DFT results

Task: estimate the r2SCAN shifted to the HSE06 gap result for Ba4PbO5 (I4).
Answer: energy at which direct absorption first reaches 1 per micrometre 3.85 eV, theoretical optical absorption onset relative to E_g 0.47 eV, energy at which direct absorption first reaches 10 per micrometre 4.33 eV, direct optical absorption coefficient α at λ = 589 nm 0.00 per μm and η_max of an ideal 0.5 μm thick solar cell (direct transitions only) 0.2 %

Q: What does r2SCAN+rVV10 shifted to the HSE06 gap give for Rb2Ag2MgBr6 (C2/m)?
A: The energy at which direct absorption first reaches 1 per micrometre is 3.48 eV, the theoretical optical absorption onset relative to E_g is 0.25 eV, the energy at which direct absorption first reaches 10 per micrometre is 4.49 eV, the direct optical absorption coefficient α at λ = 589 nm is 0.00 per μm and the η_max of an ideal 0.5 μm thick solar cell (direct transitions only) is 1.2 %.

Q: What does r2SCAN shifted to the HSE06 gap give for CuMo2O7 (P2/c)?
A: The energy at which direct absorption first reaches 1 per micrometre is 3.70 eV, the theoretical optical absorption onset relative to E_g is 0.15 eV, the energy at which direct absorption first reaches 10 per micrometre is 3.89 eV, the direct optical absorption coefficient α at λ = 589 nm is 0.00 per μm and the η_max of an ideal 0.5 μm thick solar cell (direct transitions only) is 0.7 %.

Q: What does r2SCAN+U shifted to the HSE06 gap give for RbU(SO4)2 (P63/mmc)?
A: The energy at which direct absorption first reaches 1 per micrometre is 3.64 eV, the theoretical optical absorption onset relative to E_g is 0.33 eV, the energy at which direct absorption first reaches 10 per micrometre is 4.77 eV, the direct optical absorption coefficient α at λ = 589 nm is 0.00 per μm and the η_max of an ideal 0.5 μm thick solar cell (direct transitions only) is 0.8 %.

Q: What does r2SCAN shifted to the HSE06 gap give for RbLi2Be2H7 (Pnma)?
A: The energy at which direct absorption first reaches 1 per micrometre is 5.85 eV, the theoretical optical absorption onset relative to E_g is 0.48 eV, the energy at which direct absorption first reaches 10 per micrometre is 6.40 eV, the direct optical absorption coefficient α at λ = 589 nm is 0.00 per μm and the η_max of an ideal 0.5 μm thick solar cell (direct transitions only) is 0.0 %.

Task: estimate the r2SCAN+U+rVV10 shifted to the HSE06 gap result for Fr2WOCl5 (I4mm).
Answer: energy at which direct absorption first reaches 1 per micrometre 3.11 eV, theoretical optical absorption onset relative to E_g 0.41 eV, energy at which direct absorption first reaches 10 per micrometre 4.24 eV, direct optical absorption coefficient α at λ = 589 nm 0.00 per μm and η_max of an ideal 0.5 μm thick solar cell (direct transitions only) 1.8 %

Q: What does r2SCAN+rVV10 shifted to the HSE06 gap give for C7H5F2NO (P21)?
A: The energy at which direct absorption first reaches 1 per micrometre is 5.01 eV, the theoretical optical absorption onset relative to E_g is 0.22 eV, the energy at which direct absorption first reaches 10 per micrometre is 5.10 eV, the direct optical absorption coefficient α at λ = 589 nm is 0.00 per μm and the η_max of an ideal 0.5 μm thick solar cell (direct transitions only) is 0.0 %.

Task: estimate the r2SCAN+rVV10 shifted to the HSE06 gap result for SrInI2Br (Cmcm).
Answer: energy at which direct absorption first reaches 1 per micrometre 3.96 eV, theoretical optical absorption onset relative to E_g 0.47 eV, energy at which direct absorption first reaches 10 per micrometre 4.36 eV, direct optical absorption coefficient α at λ = 589 nm 0.00 per μm and η_max of an ideal 0.5 μm thick solar cell (direct transitions only) 0.1 %

Task: estimate the r2SCAN shifted to the HSE06 gap result for La2CuTiO6 (P2_1/c).
Answer: energy at which direct absorption first reaches 1 per micrometre 3.34 eV, theoretical optical absorption onset relative to E_g 0.38 eV, energy at which direct absorption first reaches 10 per micrometre 3.40 eV, direct optical absorption coefficient α at λ = 589 nm 0.00 per μm and η_max of an ideal 0.5 μm thick solar cell (direct transitions only) 1.8 %

Task: estimate the r2SCAN+U shifted to the HSE06 gap result for MnVF5 (Immm).
Answer: energy at which direct absorption first reaches 1 per micrometre 4.88 eV, theoretical optical absorption onset relative to E_g 1.26 eV, energy at which direct absorption first reaches 10 per micrometre 6.10 eV, direct optical absorption coefficient α at λ = 589 nm 0.00 per μm and η_max of an ideal 0.5 μm thick solar cell (direct transitions only) 0.1 %

Task: estimate the r2SCAN shifted to the HSE06 gap result for Na2ScReO6 (R-3).
Answer: energy at which direct absorption first reaches 1 per micrometre 3.23 eV, theoretical optical absorption onset relative to E_g 0.33 eV, energy at which direct absorption first reaches 10 per micrometre 3.52 eV, direct optical absorption coefficient α at λ = 589 nm 0.00 per μm and η_max of an ideal 0.5 μm thick solar cell (direct transitions only) 2.7 %

Q: What does r2SCAN+U shifted to the HSE06 gap give for CsBaCoF6 (Imma)?
A: The energy at which direct absorption first reaches 1 per micrometre is 4.08 eV, the theoretical optical absorption onset relative to E_g is 0.05 eV, the energy at which direct absorption first reaches 10 per micrometre is 4.86 eV, the direct optical absorption coefficient α at λ = 589 nm is 0.00 per μm and the η_max of an ideal 0.5 μm thick solar cell (direct transitions only) is 0.0 %.

Q: What does r2SCAN shifted to the HSE06 gap give for KMo2O6F (C2/c)?
A: The energy at which direct absorption first reaches 1 per micrometre is 4.28 eV, the theoretical optical absorption onset relative to E_g is 0.07 eV, the energy at which direct absorption first reaches 10 per micrometre is 4.43 eV, the direct optical absorption coefficient α at λ = 589 nm is 0.00 per μm and the η_max of an ideal 0.5 μm thick solar cell (direct transitions only) is 0.0 %.

Task: estimate the r2SCAN shifted to the HSE06 gap result for CdGeO3 (C2/c).
Answer: energy at which direct absorption first reaches 1 per micrometre 3.75 eV, theoretical optical absorption onset relative to E_g 0.48 eV, energy at which direct absorption first reaches 10 per micrometre 4.79 eV, direct optical absorption coefficient α at λ = 589 nm 0.00 per μm and η_max of an ideal 0.5 μm thick solar cell (direct transitions only) 0.4 %

Task: estimate the r2SCAN shifted to the HSE06 gap result for La3DyO6 (R-3) (remark: 4f levels left out).
Answer: energy at which direct absorption first reaches 1 per micrometre 5.66 eV, theoretical optical absorption onset relative to E_g 0.32 eV, energy at which direct absorption first reaches 10 per micrometre 6.17 eV, direct optical absorption coefficient α at λ = 589 nm 0.00 per μm and η_max of an ideal 0.5 μm thick solar cell (direct transitions only) 0.0 %

Task: estimate the r2SCAN+U+rVV10 shifted to the HSE06 gap result for Np2VCl8 (C2/m).
Answer: energy at which direct absorption first reaches 1 per micrometre 3.22 eV, theoretical optical absorption onset relative to E_g 0.22 eV, direct optical absorption coefficient α at λ = 589 nm 0.00 per μm and η_max of an ideal 0.5 μm thick solar cell (direct transitions only) 2.4 %

Task: estimate the r2SCAN shifted to the HSE06 gap result for BiMgTaO5 (P21/c).
Answer: energy at which direct absorption first reaches 1 per micrometre 4.98 eV, theoretical optical absorption onset relative to E_g 0.14 eV, energy at which direct absorption first reaches 10 per micrometre 5.27 eV, direct optical absorption coefficient α at λ = 589 nm 0.00 per μm and η_max of an ideal 0.5 μm thick solar cell (direct transitions only) 0.0 %

Task: estimate the r2SCAN+U shifted to the HSE06 gap result for Na2Fe3Cl8 (R-3).
Answer: energy at which direct absorption first reaches 1 per micrometre 3.96 eV, theoretical optical absorption onset relative to E_g 0.09 eV, energy at which direct absorption first reaches 10 per micrometre 5.39 eV, direct optical absorption coefficient α at λ = 589 nm 0.00 per μm and η_max of an ideal 0.5 μm thick solar cell (direct transitions only) 0.0 %

Q: What does r2SCAN+rVV10 shifted to the HSE06 gap give for Ge2IF3 (C2221)?
A: The energy at which direct absorption first reaches 1 per micrometre is 3.98 eV, the theoretical optical absorption onset relative to E_g is 0.19 eV, the energy at which direct absorption first reaches 10 per micrometre is 4.15 eV, the direct optical absorption coefficient α at λ = 589 nm is 0.00 per μm and the η_max of an ideal 0.5 μm thick solar cell (direct transitions only) is 0.0 %.

Task: estimate the r2SCAN+U shifted to the HSE06 gap result for MgCrSi2O6 (C2/c).
Answer: energy at which direct absorption first reaches 1 per micrometre 3.85 eV, theoretical optical absorption onset relative to E_g 0.23 eV, energy at which direct absorption first reaches 10 per micrometre 7.09 eV, direct optical absorption coefficient α at λ = 589 nm 0.00 per μm and η_max of an ideal 0.5 μm thick solar cell (direct transitions only) 0.2 %

Q: What does r2SCAN+U shifted to the HSE06 gap give for K2UBr4F2 (C2/m)?
A: The energy at which direct absorption first reaches 1 per micrometre is 4.71 eV, the theoretical optical absorption onset relative to E_g is 1.34 eV, the energy at which direct absorption first reaches 10 per micrometre is 5.26 eV, the direct optical absorption coefficient α at λ = 589 nm is 0.00 per μm and the η_max of an ideal 0.5 μm thick solar cell (direct transitions only) is 0.1 %.

Task: estimate the r2SCAN+rVV10 shifted to the HSE06 gap result for Ca3HgCl8 (R-3m).
Answer: energy at which direct absorption first reaches 1 per micrometre 4.14 eV, theoretical optical absorption onset relative to E_g 0.49 eV, energy at which direct absorption first reaches 10 per micrometre 4.91 eV, direct optical absorption coefficient α at λ = 589 nm 0.00 per μm and η_max of an ideal 0.5 μm thick solar cell (direct transitions only) 0.0 %

Q: What does r2SCAN shifted to the HSE06 gap give for PbTaF7 (P2_1/m)?
A: The energy at which direct absorption first reaches 1 per micrometre is 6.97 eV, the theoretical optical absorption onset relative to E_g is 0.16 eV, the energy at which direct absorption first reaches 10 per micrometre is 7.13 eV, the direct optical absorption coefficient α at λ = 589 nm is 0.00 per μm and the η_max of an ideal 0.5 μm thick solar cell (direct transitions only) is 0.0 %.

Task: estimate the r2SCAN shifted to the HSE06 gap result for CaU2Si2O10(OH)2·5H2O (P2_1).
Answer: energy at which direct absorption first reaches 1 per micrometre 4.26 eV, theoretical optical absorption onset relative to E_g 0.29 eV, energy at which direct absorption first reaches 10 per micrometre 4.33 eV, direct optical absorption coefficient α at λ = 589 nm 0.00 per μm and η_max of an ideal 0.5 μm thick solar cell (direct transitions only) 0.0 %

Q: What does r2SCAN shifted to the HSE06 gap give for KNaAgPS4 (I-4)?
A: The energy at which direct absorption first reaches 1 per micrometre is 3.68 eV, the theoretical optical absorption onset relative to E_g is 0.47 eV, the energy at which direct absorption first reaches 10 per micrometre is 4.39 eV, the direct optical absorption coefficient α at λ = 589 nm is 0.00 per μm and the η_max of an ideal 0.5 μm thick solar cell (direct transitions only) is 1.0 %.

Task: estimate the r2SCAN+rVV10 shifted to the HSE06 gap result for KAgHoCl5 (C2/c) (remark: 4f levels left out).
Answer: energy at which direct absorption first reaches 1 per micrometre 5.25 eV, theoretical optical absorption onset relative to E_g 0.22 eV, energy at which direct absorption first reaches 10 per micrometre 5.56 eV, direct optical absorption coefficient α at λ = 589 nm 0.00 per μm and η_max of an ideal 0.5 μm thick solar cell (direct transitions only) 0.0 %

Q: What does r2SCAN shifted to the HSE06 gap give for BaC2O4 (P-1)?
A: The energy at which direct absorption first reaches 1 per micrometre is 5.23 eV, the theoretical optical absorption onset relative to E_g is 0.31 eV, the energy at which direct absorption first reaches 10 per micrometre is 6.23 eV, the direct optical absorption coefficient α at λ = 589 nm is 0.00 per μm and the η_max of an ideal 0.5 μm thick solar cell (direct transitions only) is 0.0 %.

Q: What does r2SCAN shifted to the HSE06 gap give for Pb5ZnGa6S15 (Ama2)?
A: The energy at which direct absorption first reaches 1 per micrometre is 3.19 eV, the theoretical optical absorption onset relative to E_g is 0.09 eV, the energy at which direct absorption first reaches 10 per micrometre is 3.41 eV, the direct optical absorption coefficient α at λ = 589 nm is 0.00 per μm and the η_max of an ideal 0.5 μm thick solar cell (direct transitions only) is 2.8 %.

Task: estimate the r2SCAN shifted to the HSE06 gap result for lithium hydrazinium fluoroberyllate (LiBeN2H5F4) (Pna2_1).
Answer: energy at which direct absorption first reaches 1 per micrometre 7.94 eV, theoretical optical absorption onset relative to E_g 0.41 eV, energy at which direct absorption first reaches 10 per micrometre 9.89 eV, direct optical absorption coefficient α at λ = 589 nm 0.00 per μm and η_max of an ideal 0.5 μm thick solar cell (direct transitions only) 0.0 %

Q: What does r2SCAN+U shifted to the HSE06 gap give for RbBaCrF6 (Imma)?
A: The energy at which direct absorption first reaches 1 per micrometre is 5.17 eV, the theoretical optical absorption onset relative to E_g is 0.49 eV, the energy at which direct absorption first reaches 10 per micrometre is 8.56 eV, the direct optical absorption coefficient α at λ = 589 nm is 0.00 per μm and the η_max of an ideal 0.5 μm thick solar cell (direct transitions only) is 0.0 %.

Task: estimate the r2SCAN shifted to the HSE06 gap result for Zn3(PO4)2 (P21/c).
Answer: energy at which direct absorption first reaches 1 per micrometre 6.31 eV, theoretical optical absorption onset relative to E_g 1.17 eV, energy at which direct absorption first reaches 10 per micrometre 7.27 eV, direct optical absorption coefficient α at λ = 589 nm 0.00 per μm and η_max of an ideal 0.5 μm thick solar cell (direct transitions only) 0.0 %

Q: What does r2SCAN shifted to the HSE06 gap with spin–orbit coupling give for lithium tetraiodogallate (LiGaI4) (P2_1/c)?
A: The energy at which direct absorption first reaches 1 per micrometre is 3.31 eV, the theoretical optical absorption onset relative to E_g is 0.19 eV, the energy at which direct absorption first reaches 10 per micrometre is 3.73 eV, the direct optical absorption coefficient α at λ = 589 nm is 0.00 per μm and the η_max of an ideal 0.5 μm thick solar cell (direct transitions only) is 2.2 %.